Computed values

With r²SCAN with spin–orbit coupling, we obtain for MoMnIr6 (space group P4/mmm) an orbital moment of Mn for c-axis magnetisation of 0.093 Bohr magnetons and an orbital moment μ_L of Mn with magnetisation parallel to [110] of 0.056 Bohr magnetons.
Calculations on NiPd2Cu (space group R-3m) with r²SCAN with spin–orbit coupling yield an orbital moment of Ni for c-axis magnetisation of 0.064 Bohr magnetons, an orbital moment of Pd for c-axis magnetisation of 0.010 Bohr magnetons, an orbital moment of Cu for c-axis magnetisation of 0.004 Bohr magnetons, a Ni orbital moment for magnetization along the a axis of 0.065 Bohr magnetons and a Cu orbital moment for magnetization along the a axis of 0.000 Bohr magnetons.
With r²SCAN with spin–orbit coupling, we obtain for K4MnO4 (space group P-1) an orbital moment of Mn with magnetisation in the [1 0 −0.14] direction of -0.029 Bohr magnetons.
Calculations on VAuGa (space group P4/nmm) with r²SCAN with spin–orbit coupling yield an orbital moment of V for c-axis magnetisation of -0.013 Bohr magnetons and a V orbital moment for magnetization along the a axis of -0.025 Bohr magnetons.
Calculations on CrRh3Pt12 (space group P4/mmm) with r²SCAN with spin–orbit coupling yield an orbital moment of Cr for c-axis magnetisation of 0.114 Bohr magnetons and an orbital moment μ_L of Cr with magnetisation parallel to [110] of 0.138 Bohr magnetons.
Calculations on ZrFeGa (space group Imma) with r²SCAN with spin–orbit coupling yield a Fe orbital moment for magnetization along the a axis of 0.067 Bohr magnetons and a μ_orb of Fe (spins ∥ b) of 0.054 Bohr magnetons.
With r²SCAN with spin–orbit coupling, we obtain for ZrVS4 (space group C2/m) a μ_orb of V (spins ∥ b) of -0.023 Bohr magnetons.
Calculations on FeCo6Ni (space group Amm2) with r²SCAN with spin–orbit coupling yield an orbital moment of Ni for c-axis magnetisation of 0.043 Bohr magnetons and a Ni orbital moment for magnetization along the a axis of 0.039 Bohr magnetons.
Calculations on MnRu (space group Pm-3m) with r²SCAN with spin–orbit coupling yield a Mn orbital moment for magnetization along the a axis of 0.022 Bohr magnetons and a Ru orbital moment for magnetization along the a axis of 0.046 Bohr magnetons.
Calculations on FeRh2Ir (space group Cmmm) with r²SCAN with spin–orbit coupling yield an orbital moment of Ir for c-axis magnetisation of -0.028 Bohr magnetons and a μ_orb of Ir (spins ∥ b) of -0.025 Bohr magnetons.
Calculations on Fe2Pd6B (space group Fm-3m) with r²SCAN with spin–orbit coupling yield a Pd orbital moment for magnetization along the a axis of 0.013 Bohr magnetons.
Calculations on YFe3CoB (space group P6/mmm) with r²SCAN with spin–orbit coupling yield an orbital moment of Co for c-axis magnetisation of 0.101 Bohr magnetons and a Co orbital moment for magnetization along the a axis of 0.069 Bohr magnetons.